First-principles data

crystal  space group  system  theory  theoretical electronic band gap [eV]  experiment
tetragonal MgPtPd₂  No. 123  -2% biaxial strain parallel to (001)  HSE12s  0.00  -
orthorhombic NaSbO₃  No. 63  uniaxial [010] strain of -2%  HSE06@PBE  2.67  unstrained NaSbO3 (ilmenite, R-3): band gap 3.6 eV
Mg3Si2As4  C2/c  -  r2SCAN  1.04  -
monoclinic Nb₄MnRu₅  No. 12  -  r2SCAN  0.00  -
hexagonal La₂O₃  -  -  SCAN+rVV10  4.19  band gap 6.0 eV (indirect, approximate)
tetragonal SrLa₄Se₅  No. 139  -  HSE06  0.00  -
tetragonal Nb₂MoCo  No. 123  uniaxially strained by +3.6% along [001], zero transverse strain  HSE06  0.00  -
monoclinic PbCr₄S₈  No. 12  -  HSE06  0.00  -
tetragonal Y₂MnPt₃Si₄  No. 115  -  HSE12s  0.00  -
cubic Rh₃Al  No. 221  -  HSEsol+SOC  0.00  -
FeF3  P6/mmm  -  HSE06  5.04  -
cubic Pb₂MgReO₆  No. 225  -  HSE06  0.00  -